| formula | symmetry | method | result |
|---|---|---|---|
| Cu2InMnSe4 | No. 121 | r²SCAN+rVV10 | cell volume (16 atoms) 368.6 Å³ |
| Ca2PdPtAu2Al4 | No. 38 | HSE06 hybrid DFT | conventional cell volume 395.2 Å³; number of formula units Z 2 |